Computed values

| Formula | Space group | Method | Volume of the unit cell (hexagonal axes, 18 atoms) [Å³] |
|---|---|---|---|
| La2Li3Ag | R-3m | PBEsol | 413.3 |